DFT results

ordered Hg0.75Zn0.25Te (Pm), -3.6% uniaxial deformation along [100], cell otherwise fixed by Stillinger-Weber (force field) -> lowest optical phonon frequency at Γ (imaginary shown as negative) 39.07 1/cm